Compound & Symmetry & System & Method & Remark & Result \\
\hline
rhombohedral TlZn4Sb3O12 & #146 & - & r2SCAN & - & energy above the ground-state hull 0.0 meV/atom; cohesive energy per atom 4.05 eV/atom; density ρ 6.71 g cm⁻³; ΔH_f (incl. SOC) -1.552 eV/atom \\
hexagonal Be2Ru & #194 & neutral Be-site vacancy (V_Be) (site 2 of 2), 36-atom cell, Be-rich & HSE06 & doubtful: it includes the strain energy of another functional's geometry & formation energy 2.13 eV \\